Simulation summary

Calculations on the (110) surface of MgGa2SnN4 in Pmn21 (against: water) with r²SCAN+rVV10 (remark: about 0.6 eV more on a face of like energy) yield a surface semilocal ionization energy of 5.60 eV and a surface electron affinity at the semilocal level of 3.81 eV. Calculations on a (001) slab of monoclinic Ge$_4$(CO$_3$)Br$_6$·H$_2$O in P2$_1$/m, No. 11 with r²SCAN+rVV10 yield a surface semilocal ionization energy of 6.27 eV and a surface electron affinity at the semilocal level of 3.31 eV. Calculations on a (001) slab of triclinic lithium tantalum oxide Li$_7$TaO$_6$ in P-1, No. 2 with r²SCAN+rVV10 yield a surface semilocal ionization energy of 4.05 eV and a surface electron affinity at the semilocal level of -1.00 eV. Calculations on a (001) slab of monoclinic PtLiAsS$_2$ in P2$_1$, No. 4 (against: InP) with r²SCAN+rVV10 (remark: about 0.8 eV less on a face of like energy) yield a surface semilocal ionization energy of 5.97 eV and a surface electron affinity at the semilocal level of 4.15 eV.